Computed values

According to r2SCAN with HSE06 band edges, Al-site Ti in ferroelectric BaAl₂O₄ (Wyckoff position 6c at (0.15, 0.33, 0.7)) has a transition level ε(+/0) measured from the VBM of 4.91 eV, a donor ionization energy (+/0) of 0.89 eV, an acceptor ionization energy (0/-) of 5.79 eV and a transition level ε(0/-) measured down from the CBM of 0.01 eV.

At the HSE06 level, Cl on S's site in Th2S5 (space group Pbcn) (site 4c at 0 0.75 0.25) (remark: further charges may be stable) shows a transition level ε(+/3-) measured from the VBM of 2.31 eV and a transition level ε(+/3-) measured down from the CBM of 0.43 eV.

According to HSE06, a W interstitial in wolframite-type MgWO₄ (space group #13) (remark: further charges may be stable) has a transition level ε(6+/4+) measured from the VBM of 2.49 eV, a transition level ε(6+/4+) measured down from the CBM of 2.36 eV, a transition level ε(4+/3+) measured from the VBM of 2.76 eV and a transition level ε(4+/3+) measured down from the CBM of 2.08 eV.

According to r2SCAN with HSE06 band edges, O-site N in MgZn₃O₄ (space group #8) (site 2a: 0.31 0 0.3) has a transition level ε(+/0) measured from the VBM of 0.89 eV, a donor ionization energy (+/0) of 2.19 eV, an acceptor ionization energy (0/-) of 1.83 eV and a transition level ε(0/-) measured down from the CBM of 1.24 eV.

According to PBE0, a complex of O-site N and Zr-site Ta in monoclinic ZrO₂ has a transition level ε(5+/3+) measured from the VBM of 1.60 eV, a transition level ε(3+/0) measured from the VBM of 1.96 eV and an acceptor ionization energy (0/-) of 5.32 eV.

At the r2SCAN+rVV10 with HSE06 band edges level, a Te vacancy defect in Na₁₄Mg₂Te₉ (space group #147) (site 1a: 0 0 0) (remark: further charges may be stable) shows a transition level ε(2+/+) measured from the VBM of 1.55 eV, a transition level ε(2+/+) measured down from the CBM of 1.48 eV, a transition level ε(+/0) measured from the VBM of 2.26 eV and a donor ionization energy (+/0) of 0.77 eV.

According to HSE06, a complex of Hf-site Sc and Zr-site Y in HfZrO₄ (space group #7) (chemically ordered alloy) has a transition level ε(0/2-) measured from the VBM of 1.06 eV and a transition level ε(0/2-) measured down from the CBM of 4.52 eV.

At the HSE06 level, interstitial H in Sr3GeO (space group Pnma) shows a transition level ε(+/-) measured from the VBM of 0.46 eV and a transition level ε(+/-) measured down from the CBM of 0.27 eV.

At the HSE06 level, Nb-site Ni in Cu₆TaNbSe₈ (space group #216) shows a transition level ε(+/0) measured from the VBM of 0.08 eV, a donor ionization energy (+/0) of 2.22 eV, an acceptor ionization energy (0/-) of 0.96 eV, a transition level ε(0/-) measured down from the CBM of 1.34 eV, a transition level ε(-/2-) measured from the VBM of 1.76 eV and a transition level ε(-/2-) measured down from the CBM of 0.54 eV.

According to HSE06, O-site S in amorphous zirconium-aluminum-oxygen (18.2 at.% Zr, 18.2 at.% Al and 63.6 at.% O) (avg. over sites) (remark: this method failed its lab check; a learned potential made the glass; the carrier often lies away from the defect) has an acceptor ionization energy (0/-) of 4.59 eV and a transition level ε(0/-) measured down from the CBM of 0.68 eV.

At the HSE06 level, a Cu-on-Ca antisite in CaCuAs (space group #194) shows an acceptor ionization energy (0/-) of 0.00 eV and a transition level ε(0/-) measured down from the CBM of 0.52 eV.

According to DD-RSH-CAM, Si-site K in 4H-SiC (site 2a: 0 0 0) has a transition level ε(+/0) measured from the VBM of 1.34 eV, a donor ionization energy (+/0) of 2.01 eV, an acceptor ionization energy (0/-) of 1.92 eV, a transition level ε(0/-) measured down from the CBM of 1.44 eV, a transition level ε(-/2-) measured from the VBM of 2.26 eV and a transition level ε(-/2-) measured down from the CBM of 1.10 eV.

According to HSE06, H in an interstitial position in In₇GeIrO₈ (space group #216) has a transition level ε(+/0) measured from the VBM of 1.38 eV and a donor ionization energy (+/0) of 0.00 eV.

According to HSE06, Cd-site Li in Ag₂CdSiTe₄ (space group #121) has an acceptor ionization energy (0/-) of 0.04 eV and a transition level ε(0/-) measured down from the CBM of 1.07 eV.

At the r2SCAN+rVV10 with HSE06 band edges level, Te-site Br in BaCaTe₄ (space group #125) shows an acceptor ionization energy (0/-) of 0.03 eV and a transition level ε(0/-) measured down from the CBM of 0.82 eV.

According to HSE06, F on S's site in Cu2MoS4 (space group P-42m) has a transition level ε(+/0) measured from the VBM of 0.80 eV and a donor ionization energy (+/0) of 1.03 eV.

At the r2SCAN+rVV10 with HSE06 band edges level, O on Br's site in Hg2As3Br (space group C2/c) shows a transition level ε(+/-) measured from the VBM of 1.05 eV and a transition level ε(+/-) measured down from the CBM of 0.41 eV.

At the PBE0 level, a complex of Si-site Al and Si-site Zr in low quartz (SiO₂) shows an acceptor ionization energy (0/-) of 2.01 eV.

At the r2SCAN with HSE06 band edges level, W on Sb's site in AgGeSbO5 (space group C2/c) (remark: further charges may be stable) shows a transition level ε(+/0) measured from the VBM of 2.06 eV and a donor ionization energy (+/0) of 0.04 eV.

According to HSE06, W-site Co in amorphous tungsten-oxygen (25 at.% W and 75 at.% O) (avg. over sites) (remark: this method failed its lab check; a learned potential made the glass) has an acceptor ionization energy (0/-) of 2.29 eV, a transition level ε(0/-) measured down from the CBM of 1.47 eV, a transition level ε(2-/3-) measured from the VBM of 1.84 eV, a transition level ε(2-/3-) measured down from the CBM of 1.93 eV, a transition level ε(3-/4-) measured from the VBM of 2.74 eV and a transition level ε(3-/4-) measured down from the CBM of 1.03 eV.

At the HSE06 level, O-site N in Bi₂₅GaO₃₉ (space group #1) (site 1a: 0.32 0.53 0.42) shows a transition level ε(+/0) measured from the VBM of 0.42 eV, a donor ionization energy (+/0) of 3.01 eV, an acceptor ionization energy (0/-) of 0.92 eV and a transition level ε(0/-) measured down from the CBM of 2.51 eV.

According to HSE06, a Ca vacancy defect in heidornite (Na₂Ca₃B₅O₈(SO₄)₂(OH)₂Cl) (4e site (0, 0.39, 0.25)) has a transition level ε(+/-) measured from the VBM of 1.04 eV, a transition level ε(+/-) measured down from the CBM of 6.47 eV, a transition level ε(-/2-) measured from the VBM of 1.52 eV and a transition level ε(-/2-) measured down from the CBM of 5.99 eV.

At the r2SCAN+rVV10 with HSE06 band edges level, Ba-site K in LiBaAs (space group #187) shows an acceptor ionization energy (0/-) of 0.01 eV and a transition level ε(0/-) measured down from the CBM of 1.21 eV.

At the r2SCAN with HSE06 band edges level, an O vacancy defect in B-type Y₂O₃ (site multiplicity 4, Wyckoff letter i, coordinates 0.03, 0, 0.66) (remark: further charges may be stable) shows a transition level ε(-/2-) measured from the VBM of 5.41 eV and a transition level ε(-/2-) measured down from the CBM of 0.19 eV.